Calculated properties

formula  space group  functional  heat of formation [eV/atom]
SnGaCsS₄  P2/c  r2SCAN+rVV10  -0.9
Au₂F₅  C2/c  r2SCAN  -1.0
GeNbTe₆  C2/m  r2SCAN+rVV10  -0.2
W2Pd3Pt4  C2/m  r2SCAN  -0.2
AlGaPdBa  R3m  r2SCAN  -0.6
CaCuAl3  Pnma  r2SCAN  -0.3
Cu₃Ba₂NaS₅  C2/m  PBE  -1.0
Sr3Bi2  R-3  r2SCAN+rVV10  -1.1